- hexagonal Be2Zr in No. 191: r²SCAN conventional cell volume (3 atoms) 40.95 Å³, volume per atom 13.65 Å³
- rhombohedral Y2CSe in No. 160: GGA-PBEsol conventional cell volume (hexagonal axes) 235.6 Å³, number of formula units Z 3, volume per atom 19.63 Å³
- Ti3VC2N2 in R3m: PET-OMAD-S (machine-learned potential) conventional cell volume (hexagonal axes, Z = 3) 223.6 Å³
- Sn3TeSe5 in P3m1: rVV10 conventional cell volume 251.7 Å³, number of atoms in the cell 9, volume per atom 27.97 Å³